Calculated properties

Calculations on Ca2RuSi2 (C2/m) with DFT (r2SCAN) yield a minimum site-exchange energy of two unlike atoms of 2.36 eV.
Calculations on intermetallic Fe2Pd5Ni3 (C2/m) with EAM (force field) (remark: without LO-TO splitting) yield a maximum zone-center phonon frequency (no LO-TO splitting) of 241 cm⁻¹.
With DFT (r2SCAN), we obtain for intermetallic La2Rh3PdSn2 (P3m1) an ε2 at 3 eV excluding the intraband (Drude) term of 9.8 and an ε2 at 5 eV excluding the intraband (Drude) term of 8.2.
With r2SCAN+rVV10 with HSE06 band edges, we obtain for K on the Cs site in cubic CsK2Sb (optimal growth conditions for forming the defect) a formation energy at the VBM for charge state 0 of 0.01 eV.
Calculations on amorphous Zr70Si30 oxide with r2SCAN+rVV10 (remark: a learned potential made the glass; this method failed its lab check; its conductivities tend to be low) yield a κAF(300 K) of 0.880 W/m-K and a Dth at 300 K of 0.385 mm²/s.
Calculations on intermetallic HfRh4Zn2Ga (P4/mmm) with DFT (r2SCAN) yield a N(EF) of 0.20 per eV per atom.
With r2SCAN shifted to the HSE06 gap, we obtain for PuSeF (P21/m) a computed absorption onset relative to the band gap of 0.48 eV, an energy at which direct absorption first reaches 10 per micrometre of 2.41 eV, a linear absorption coefficient (direct transitions, 589 nm) of 0.037 per μm and a maximum theoretical PV efficiency for a 0.5-micrometer-thick absorber (direct absorption only) of 12.5 %.
Calculations on intermetallic Hf2Ir5Sn (Pbam) with DFT (r2SCAN) yield a quadrupole asymmetry parameter for hafnium of 0.35, an electric field gradient (EFG) Vzz at tin nuclei of -5.69 ×10²¹ V/m² and a quadrupole asymmetry parameter for tin of 0.97.
Calculations on AgAlSnSe4 (silver aluminum tin selenide) (Imma) with DFT (r2SCAN) yield a hole effective mass along the c axis of 0.55 m0, an a-axis hole mass mh,a of 0.58 m0 and a hole effective mass along b of 0.74 m0.
Calculations on LaCoH4 (lanthanum cobalt hydride) (Cmcm) with DFT (r2SCAN) yield a mean Bader charge on lanthanum atoms of 1.80 e, a mean Bader charge on cobalt atoms of 0.33 e and a mean Bader charge on hydrogen atoms of -0.53 e.
Calculations on Li2MgCdSb2 (lithium magnesium cadmium antimonide) (P-4m2) with DFT-PBEsol yield a mean atomic volume of 24.1 Å^3/atom.
With hybrid DFT (HSE06), we obtain for Ga2GeO5 (Pnnm) a magnetic moment of 0.00 Bohr magnetons per atom.
With DFT (r2SCAN), we obtain for MgAgAuAl (F-43m) a mean Bader atomic volume of magnesium of 5.5 Å3, a mean Bader atomic volume of silver of 21.8 Å3, a mean Bader atomic volume of gold of 28.8 Å3 and a mean Bader atomic volume of aluminum of 10.5 Å3.
Calculations on Gd3InO6 (gadolinium indium oxide) (Ia-3) with DFT (r2SCAN) yield a mean atomic volume of 15.1 Å^3/atom.
Calculations on Ti8CoAg3 (P4/mmm) with DFT (r2SCAN) yield a mean Bader atomic volume of titanium of 13.8 Å3, a mean Bader atomic volume of cobalt of 17.7 Å3 and a mean Bader atomic volume of silver of 22.0 Å3.
With DFT (r2SCAN), we obtain for AlSb (aluminum antimonide) (F-43m) (+2% uniaxial strain parallel to [110]) an E(ε) − E(0) of 3.045 meV atom⁻¹ and a uniaxial stress (+ tensile, − compressive) of 1.633 GPa.
Calculations on wurtzite MgSe (P63mc) with r2SCAN+rVV10 yield a Se 4p orbital occupancy per atom of 5.4 and an occupied Se 4p band center relative to the valence band maximum of -1.40 eV.
Calculations on intermetallic Ta2Co2In (P4/mbm) with DFT (r2SCAN) yield a mean Bader atomic volume of tantalum of 14.7 Å3, a mean Bader atomic volume of cobalt of 14.4 Å3 and a mean Bader atomic volume of indium of 18.4 Å3.
With AM05, we obtain for intermetallic Ta4Mn (I4/m) (at the lattice parameters of Ta4Mo) a density of electronic states g(E) within roughly 0.2 eV on either side of the Fermi level of 0.934 states/eV per atom.
With r2SCAN+rVV10, we obtain for Y2N (P-3m1) an electric field gradient (EFG) Vzz at yttrium nuclei of -1.12 ×10²¹ V/m², a quadrupole asymmetry parameter for yttrium of 0.00, an electric field gradient (EFG) Vzz at nitrogen nuclei of 0.17 ×10²¹ V/m², a quadrupole asymmetry parameter for nitrogen of 0.00, a N NQCC (absolute value) of 0.083 MHz and a frequency of the uppermost N NQR line of 0.062 MHz.
Calculations on SrZnSi (strontium zinc silicide) (P63/mmc) with DFT-PBEsol yield a lowest zone-centre optic mode frequency (negative when imaginary) of 88.45 cm⁻¹.
With r2SCAN+rVV10, we obtain for Sr3Ag2As4 (strontium silver arsenide) (C2/m) an unscreened Drude plasma energy of 1.74 eV, a lowest unscreened intraband plasma energy over electric-field directions of 0.52 eV, a lowest bulk plasmon energy of 12.98 eV, a solar absorptance at zero transmittance of 57 %, a luminous transmittance of a 10 nm thick film of 38 % and a width of the hyperbolic frequency range of 0.27 eV.
Calculations on a C-on-O substitution next to an interstitial Cu atom in corundum (Al2O3) with DFT (r2SCAN) (remark: C_O–Cu_i(+8) may not be converged; C_O(+6) may not be converged; a level of C_O–Cu_i may be missing) yield a binding energy of the complex (C(O)^+6 + Cu(i)^+2 ⇌ (C(O)-Cu(i))^+8, positive means attraction) of -2.74 eV.
Calculations on K2PdC2 (potassium palladium carbide) (P-3m1) with DFT (r2SCAN) yield a K 3p orbital occupancy per atom of 6.0, an occupied K 3p band center relative to the valence band maximum of -14.04 eV, a Pd 4d orbital occupancy per atom of 9.3, an occupied Pd 4d band center relative to the valence band maximum of -1.45 eV, a C 2p orbital occupancy per atom of 3.3 and an occupied C 2p band center relative to the valence band maximum of -3.21 eV.
With DFT (r2SCAN), we obtain for La4PtO7 (lanthanum platinum oxide) (C2/m) a ratio of bulk to shear moduli (K/G) of 2.23, a P-wave velocity VP of 5.16 km s⁻¹, a shear-wave speed cs of 2.73 km s⁻¹, a Debye sound velocity vD of 3.06 km s⁻¹, a θD of 364 K and a minimal lattice thermal conductivity (k_min) of 0.95 W/m-K.
With SG4, we obtain for TiTe2 (titanium telluride) (R-3m) a density of electronic states g(E) within roughly 0.2 eV on either side of the Fermi level of 0.506 states/eV per atom and a ⟨vF⟩ of 4.108 10⁵ m/s.
With DFT-PBEsol, we obtain for Ba2NaAuO4 (P4/mmm) a computed Eg^dir of 1.400 eV.
With PET-OMat-S (machine-learned potential), we obtain for BaAu2SnS4 (barium gold tin sulfide) (I222) a Hill-averaged shear modulus GH of 8.77 GPa, an E_VRH of 23.59 GPa, a Poisson's ratio (Hill) of 0.344, an isotropic aggregate VP of 2.515 km s⁻¹, a transverse acoustic velocity vT in polycrystalline form of 1.226 km s⁻¹ and a θD^el of 135.6 K.
With r2SCAN+rVV10 shifted to the HSE06 gap, we obtain for Rb2AgSnBr5 (rubidium silver tin bromide) (Cmc21) a RI at 589 nm (along a) of 2.09, a n (E ∥ b, λ = 589 nm) of 2.13 and a c-axis refractive index at 589 nm of 2.04.
With rMS-RPBEl, we obtain for Bi5SiS4 (I4/m) a density of electronic states g(E) within roughly 0.2 eV on either side of the Fermi level of 0.582 states/eV per atom.
Calculations on GaAlB3N5 (R3m) (+1.5% biaxial strain in the (0001) plane) with DFT (r2SCAN) (remark: without LO-TO splitting) yield a maximum zone-center phonon frequency (no LO-TO splitting) of 1231 cm⁻¹.
With DFT-PBEsol, we obtain for PoS2 (Fm-3m) a mean atomic volume of 23.9 Å^3/atom.